DFT results

When orthorhombic Zn5Te4S in Imm2 is calculated with r2SCAN+rVV10, the cell volume is 523.2 Å³ and the number of atoms in the cell is 20.
We ran PET-OMAD-S (machine-learned potential) on hexagonal Zn in P6/mmm and found that its conventional cell volume (3 atoms) is 43.41 Å³.
We ran DFT (r2SCAN) on monoclinic Ba7NbSi2N9 in P21/m and found that its cell volume (Z = 2) is 724.3 Å³ and its volume per atom is 19.06 Å³.
When orthorhombic ZnCdSe2 in Cmmm is calculated with Stillinger-Weber (force field), the conventional cell volume is 440.5 Å³ and the number of atoms in the cell is 16.
When orthorhombic Cs2GdGaSe4 in Fddd is calculated with r2SCAN+rVV10, the conventional cell volume is 3468 Å³, the number of formula units Z is 8 and the volume per atom is 54.18 Å³.
When tetragonal UAsTe in P4/nmm is calculated with DFT-PBEsol, the cell volume is 143.3 Å³ and the number of atoms in the cell is 6.
We ran WC on orthorhombic TaTi3Si4 in Pmmm and found that its conventional cell volume (Z = 1) is 117.1 Å³.
When monoclinic Sc2GeF8 in Pm is calculated with r2SCAN+rVV10, the cell volume (Z = 1) is 179.3 Å³ and the volume per atom is 16.30 Å³.
We ran DFT (LDA) on hexagonal Cd3STe2 in P63mc and found that its cell volume is 359.9 Å³, its number of atoms in the cell is 12 and its volume per atom is 29.99 Å³.
When C49 ZrSi2 is calculated with DFT-PBE, the cell volume V (12 atoms) is 201.6 Å³ and the volume per atom is 16.80 Å³.
We ran HSEsol on Li6SrCa3P2N8 in P21/c and found that its conventional cell volume is 476.8 Å³ and its number of atoms in the cell is 40.
We ran DFT-PBE on Mn2AuIn in P4/mmm and found that its cell volume is 69.11 Å³ and its number of atoms in the cell is 4.
We ran DFT-PBE on tetragonal SnWO5 in I4mm and found that its conventional cell volume is 272.0 Å³, its number of formula units Z is 2 and its volume per atom is 19.43 Å³.
We ran r2SCAN+rVV10 on cubic Mg4Te3S in P-43m and found that its unit cell volume is 242.4 Å³, its number of formula units Z is 1 and its volume per atom is 30.30 Å³.
When orthorhombic GdScO3 in Pnma is calculated with DFT (r2SCAN), the volume of the conventional unit cell (20 atoms) is 250.2 Å³ and the volume per atom is 12.51 Å³.
We ran DFT-PBE on trigonal AuCuIn2 in P-3m1 and found that its unit cell volume (4 atoms) is 85.28 Å³ and its volume per atom is 21.32 Å³.
When FeSi4 in Fmmm is calculated with PET-OMat-S (machine-learned potential), the unit cell volume (20 atoms) is 285.0 Å³ and the volume per atom is 14.25 Å³.
We ran DFT-PBEsol on orthorhombic Co6Cu2FeNi in Amm2 and found that its unit cell volume is 212.8 Å³, its number of atoms in the cell is 20 and its volume per atom is 10.64 Å³.
We ran r2SCAN+rVV10 on Ba2Ge in Fm-3m and found that its volume of the conventional unit cell (12 atoms) is 504.1 Å³.
We ran DFT-PBEsol on orthorhombic WCrO4 in Cmmm (remark: not the ground state) and found that its unit-cell volume is 124.5 Å³ and its number of atoms in the cell is 12.
When trigonal Sn2ZrSeTe5 in P3m1 is calculated with rev-vdW-DF2, the conventional cell volume (9 atoms) is 273.3 Å³.
We ran MACE-MPA-0 (machine-learned potential) on tetragonal CoRuCu in I4mm and found that its volume of the unit cell (Z = 2) is 73.56 Å³ and its volume per atom is 12.26 Å³.
We ran DFT-PBEsol on rhombohedral Cd3Be2Se4Te in R3m and found that its unit cell volume (hexagonal axes, 30 atoms) is 736.5 Å³.
When monoclinic TiSnS4 in Pc is calculated with DFT-PBEsol, the cell volume V (12 atoms) is 228.0 Å³.
When tetragonal Ag2HgSbTe4 in I-42m is calculated with hybrid DFT (HSE06), the unit cell volume (16 atoms) is 558.0 Å³.
When orthorhombic Na2CdSiSeS3 in Cmm2 is calculated with DFT (r2SCAN), the conventional cell volume (Z = 4) is 691.0 Å³.
When monoclinic Ni4InSb in C2/m is calculated with MACE-MPA-0 (machine-learned potential), the unit cell volume is 168.4 Å³ and the number of atoms in the cell is 12.
We ran PET-OMat-S (machine-learned potential) on tetragonal CaTiAu2Ge in I-4m2 and found that its volume of the unit cell is 205.4 Å³ and its number of formula units Z is 2.
We ran SOGGA on cubic TiF3 in Pm-3m and found that its unit cell volume (Z = 1) is 59.34 Å³ and its volume per atom is 14.83 Å³.
When trigonal BaCd2P2 in P-3m1 is calculated with PET-OMAD-S+D3(BJ) (machine-learned potential), the volume of the unit cell (Z = 1) is 118.5 Å³ and the volume per atom is 23.69 Å³.
When monoclinic LaCu2InO4 in C2/m is calculated with DFT (r2SCAN), the cell volume is 254.5 Å³ and the number of formula units Z is 2.
We ran N12 on rhombohedral SrMgPd2 in R-3m and found that its volume of the conventional unit cell (hexagonal axes, 12 atoms) is 269.8 Å³.